DFT results

BiAgCaS3 in No. 11
functional: r²SCAN
band center of the strongest IR absorption: 155 cm⁻¹
maximum IR mode intensity: 775 km/mol
infrared intensity sum: 3455 km/mol
highest polar longitudinal optical phonon frequency: 276 cm⁻¹